First-principles data

Q: What does r²SCAN give for MgYCuP2 (P3m1)?
A: The electron effective mass is 0.46 m_e.

Q: What does r²SCAN give for Cr1 Cu3 O16 P4 (Pm)?
A: The volume is 12 Å³/atom.

Task: estimate the r²SCAN result for the magnesium cobalt boride MgCoB (P4/nmm).
Answer: permittivity at 633 nm (ε1) -3.0 and permittivity at 633 nm (ε2) 17

Task: estimate the HSE06 result for the thallium calcium manganese fluoride Tl4CaMn3F12 (Im-3m).
Answer: calculated band gap with spin-orbit coupling 3.84 eV

Task: estimate the HSE06 result for the lanthanum manganese cobalt phosphide LaMnCoP2 (I-4m2).
Answer: lowest optical phonon at the zone centre (negative if imaginary) 131.7 cm⁻¹

Q: What does PET-OMat-S (machine-learned potential) give for LaYAg2 (Fm-3m)?
A: The lowest optical phonon at the zone centre (negative if imaginary) is 59.25 cm⁻¹.

Task: estimate the r²SCAN result for SrY4Si3O13 (P63).
Answer: energy above hull 0.0 meV/atom, cohesive energy 6.87 eV/atom and density 4.66 g/cm³

Task: estimate the Boltzmann equation in r2SCAN result for magnesium heptaboride (Imma).
Answer: share of the lattice thermal conductivity that is tunnelling between modes at 300 K by the Boltzmann equation in r2SCAN 5.00 %, mean width of the phonons, as a share of their frequency, at 300 K by the Boltzmann equation in r2SCAN 1.20 %, mean lattice thermal conductivity at 300 K by the Boltzmann equation in r2SCAN 12.19 W/(m K) and mean lattice thermal conductivity in r2SCAN at 300 K in grains of 50 nm 7.1 W/(m K)

Q: What does r2SCAN+rVV10 give for intermetallic La2MgRu (Cmcm)?
A: The field gradient Vzz (La) is -8.55 ×10²¹ V/m², the field gradient's asymmetry (La) is 0.69, the quadrupole coupling size (La) is 42.6 MHz, the highest NQR line (La) is 8.66 MHz, the field gradient Vzz (Mg) is -1.74 ×10²¹ V/m² and the field gradient's asymmetry (Mg) is 0.21.

Q: What does r2SCAN+U give for the nickel manganese iridium oxide Ni2MnIrO8 (Cmmm)?
A: The interband ε2 (3 eV) is 4.3 and the interband ε2 (5 eV) is 5.7.

Q: What does r²SCAN give for Al3 Bi1 In1 P3 (P3m1) (under 1.5 GPa) (remark: doubtful: the gap is so narrow that the bands may be crossed or inverted)?
A: The calculated smallest direct gap is 0.124 eV.

Q: What does r²SCAN give for intermetallic Mg6Au5In (Immm)?
A: The states at Fermi level with spin-orbit coupling is 0.30 per eV per atom.

Q: What does r²SCAN give for a (331) slab of fluorite-type AuGa2?
A: The surface energy is 0.8 J/m2.

Q: What does r²SCAN give for the tungsten manganese boride WMnB (C2/m)?
A: The sizes of spin moments (with spin-orbit coupling, W) is 0.20 μB and the sizes of spin moments (with spin-orbit coupling, Mn) is 2.58 μB.

Task: estimate the r²SCAN result for the molybdenum manganese boride Mo2MnB2 (Immm).
Answer: calculated band gap 0.0 eV

Task: estimate the r2SCAN with HSE06 band edges result for the Mo self-interstitial (Mo_i) in yttrium molybdenum oxide Y2Mo4O15 (P21/c).
Answer: emission width at 300 K (electron capture at charge +4) 0.57 eV